DFT results

compound & symmetry & method & m$_{e}$* [m0] \\
\hline
CaH$_{2}$Mn$_{2}$NaO$_{12}$P$_{3}$ & #15 & r2SCAN+U & 0.50 \\
BiMg$_{4}$P$_{2}$Rb & #166 & HSE06 & 0.14 \\
Pb3Mg3(TeO6)(PO4)2 & P321 & r²SCAN & 0.54 \\
Rb2TeBr4I2 & I4/m & r2SCAN+rVV10 & 0.48 \\